First-principles data

Calculations on Na2YbMoO4(PO4) (space group Ibca) with r2SCAN yield a nearest neighbours (P–O) of 1.53 Å, a nearest neighbours (Mo–O) of 1.75 Å, a nearest neighbours (Yb–O) of 2.24 Å and a nearest neighbours (Na–O) of 2.28 Å.

Calculations on Ba2NiPtN (space group P4/mmm) with r2SCAN yield a nearest neighbours (Ni–N) of 1.77 Å, a nearest neighbours (Ba–N) of 2.83 Å and a nearest neighbours (Ba–Pt) of 3.34 Å.

With r2SCAN, we obtain for chromium titanium aluminum carbide (TiCr2AlC2) (space group No. 194) a nearest neighbours (Cr–C) of 1.99 Å, a nearest neighbours (Ti–C) of 2.15 Å and a nearest neighbours (Cr–Al) of 2.71 Å.

Calculations on V3MnIr4 (space group Cmmm) with r2SCAN yield a nearest neighbours (V–Ir) of 2.57 Å and a nearest neighbours (Mn–Ir) of 2.65 Å.

With r2SCAN, we obtain for KTbCu2F8 (space group No. 97) a nearest neighbours (Cu–F) of 1.89 Å, a nearest neighbours (Tb–F) of 2.29 Å and a nearest neighbours (K–F) of 2.62 Å.

Calculations on Tl2PbHfSe4 (space group No. 15) with r2SCAN+rVV10 yield a nearest neighbours (Hf–Se) of 2.65 Å, a nearest neighbours (Pb–Se) of 3.04 Å and a nearest neighbours (Tl–Se) of 3.15 Å.

Calculations on VI2Br (space group No. 38) with r2SCAN+U+rVV10 yield a nearest neighbours (V–Br) of 2.55 Å and a nearest neighbours (V–I) of 2.75 Å.

Calculations on Li2Pd(IO3)6 (space group No. 143) with r2SCAN yield a nearest neighbours (I–O) of 1.79 Å, a nearest neighbours (Pd–O) of 1.99 Å and a nearest neighbours (Li–O) of 2.11 Å.

With r2SCAN, we obtain for Pd3AuSn2Sb6 (space group R-3) a nearest neighbours (Pd–Sb) of 2.68 Å, a nearest neighbours (Pd–Sn) of 2.72 Å and a nearest neighbours (Au–Sb) of 2.79 Å.

Calculations on Ca3Al2N4 (space group No. 58) with r2SCAN yield a nearest neighbours (Al–N) of 1.90 Å and a nearest neighbours (Ca–N) of 2.43 Å.

With r2SCAN, we obtain for Cu6FeTiSe8 (space group No. 111) a nearest neighbours (Fe–Se) of 2.36 Å, a nearest neighbours (Cu–Se) of 2.39 Å and a nearest neighbours (Ti–Se) of 2.42 Å.

With r2SCAN, we obtain for CoNi5Pt6 (space group No. 71) a nearest neighbours (Ni–Pt) of 2.61 Å and a nearest neighbours (Co–Pt) of 2.64 Å.